Calculated properties

r2SCAN-D4 gives Mg(pyrazine)[Pt(CN)4] at −1.1% strain a host–guest binding energy for SO₂ of 67.7 kJ/mol, a host–guest binding energy for CO₂ of 41.0 kJ/mol, a mass density (ρ) of 1.72 g/cm^3 and a D_f of 4.0 angstrom.